First-principles data

Task: estimate the r2SCAN meta-GGA result for HfPb3O8 (space group Immm).
Answer: average distance from Hf to its 6 nearest neighbors 2.095 Å